Simulation summary

- CoFe₇ (Im-3m): LDA spin polarization near the Fermi level 20.52 %, largest local spin magnetic moment μ_spin 2.144 μB